Computed values

r2SCAN+U run on rhombohedral Ag2MnB2O6 [R-3, rhombohedral] finished: phonon free energy at 50 K = 88 meV/atom, phonon free energy at 100 K = 86 meV/atom, phonon free energy at 200 K = 76 meV/atom, phonon free energy at 298 K = 60 meV/atom, phonon free energy at 600 K = -22 meV/atom, phonon free energy at 1000 K = -182 meV/atom